DFT results

Compound; Space group; System; Method; Remark; Result
hexagonal BiAu2Ba2As; P-6m2, No. 187; -; r2SCAN+rVV10; -; "reflectance (λ = 450 nm) 41 %; reflectance (λ = 550 nm) 49 %; reflectance (λ = 633 nm) 48 %; reflectance (λ = 650 nm) 48 %"
cubic Fe4TaV; F-43m, No. 216; -; r2SCAN meta-GGA; doubtful: the cells may be in different spin or electronic states, so their differences needn't come from the stated change; "elastic stiffness c44 119.1 GPa; maximum local spin moment 2.415 μB"
monoclinic Ba2P7I; P21/m, No. 11; -; r2SCAN+rVV10; -; "density of states effective mass for electrons 1.6 m_e; CB effective density of states at room temperature 5.1e+19 cm^-3; gap to the next-higher conduction band 0.00 eV; hole effective mass 0.80 m_e; hole DOS effective mass 2.3 m_e; valence band effective density of states Nv at room temperature 8.9e+19 cm^-3"
monoclinic CuYSe2; C2/m, No. 12; -; r2SCAN meta-GGA; -; average volume per atom 23.2 A^3/atom
orthorhombic PtAgAsS2; Cmc21, No. 36; -; r2SCAN meta-GGA; -; CBM effective mass 0.33 m_e
tetragonal BiY2O2; I4/mmm, No. 139; biaxially strained by +2.4% in the (100) plane; SevenNet-l3i5 (machine-learned potential); -; "strain-induced change in total energy 6.692 meV per atom; average in-plane stress (tensile positive) 2.163 GPa"
monoclinic Sn2In4Sr3; C2/m, No. 12; -; r2SCAN meta-GGA; -; "elastic modulus c44 25.8 GPa; elastic modulus c55 11.7 GPa; elastic modulus c66 31.9 GPa; elastic modulus c15 -6.8 GPa; elastic modulus c25 -3.6 GPa; elastic modulus c35 -11.3 GPa"
orthorhombic Np2S3; Pnma, No. 62; -; r2SCAN meta-GGA; -; "magnitude of ms(Np) with SOC 3.52 μB; net spin moment with SOC 7.73 μB per formula unit"
BaTaO3; Pm-3m; -; r2SCAN meta-GGA; -; "work of adhesion at the interface with Cu(001) calculated with the r2SCAN functional 1.53 J/m^2; wetting ratio Wad/2γ with Cu(001) (r²SCAN) 0.44"
tetragonal Sn3La6O2; I4/mmm, No. 139; -; r2SCAN meta-GGA; -; "reflectance (λ = 450 nm) 42 %; reflectance (λ = 550 nm) 39 %; reflectance (λ = 633 nm) 41 %; reflectance (λ = 650 nm) 42 %"
amorphous Zr0.36La0.26Si0.26Al0.12O1.81; -; -; r2SCAN+rVV10; a learned potential made the glass; "Cahill-Pohl minimum thermal conductivity at room temperature 0.95 W/mK; κ_min (Cahill-Pohl, high-T limit) 1.1 W/mK; longitudinal speed of sound 5.39 km/s; shear sound velocity 2.80 km/s"
cubic Cu6YO8(110) slab; Fm-3m, No. 225; slab: large; r2SCAN meta-GGA; -; "meta-GGA (r2SCAN) adsorption energy for *O 2.74 eV; r2SCAN-calculated adsorption energy E_ads for OH 0.64 eV; E_ads(O) − E_ads(OH) (r²SCAN) 2.10 eV"
orthorhombic ZnNi3La4; Pmm2, No. 25; -; r2SCAN+DMFT at 600 K with a fixed double counting, paramagnetic; -; "paramagnetic DMFT band gap 0.0 eV; m*/m_DFT from DMFT 1.06; γ_DMFT per f.u. 16.8 mJ/(mol K²); highest DMFT-calculated instantaneous local moment along the quantization axis 0.99 μB; maximum single-axis long-lived local moment of the paramagnetic phase from DMFT 0.04 μB"
triclinic C13H10N2O8; P-1, No. 2; -; r2SCAN+rVV10; -; average volume per atom 9.2 A^3/atom
P-31m Ta2N(11-2-1) on I-42d CdSnAs2(110); -; -; r2SCAN+rVV10; this method failed a lab check: work of separation; work of interfacial separation 2.39 J/m^2
Tb2GeBr2; P-3m1; -; r2SCAN+rVV10; -; CBM effective mass 0.29 m_e